Simulation summary

We ran r2SCAN meta-GGA on rhombohedral Ir$_3$Zr$_2$Mg$_2$ (R-3m) and found that its permittivity at 633 nm (ε1) is -2.0 and its permittivity at 633 nm (ε2) is 18.

When tetragonal AlFeSi (I4mm) is calculated with r2SCAN meta-GGA, the permittivity at 633 nm (ε1) is 19 and the permittivity at 633 nm (ε2) is 11.

When tetragonal SnAl$_2$Mg$_5$ (I4/mcm) is calculated with r2SCAN meta-GGA, the permittivity at 633 nm (ε1) is -21 and the permittivity at 633 nm (ε2) is 24.

We ran r2SCAN meta-GGA on Sr3Ga3Si2 (Cmcm) and found that its permittivity at 633 nm (ε1) is 6.5 and its permittivity at 633 nm (ε2) is 15.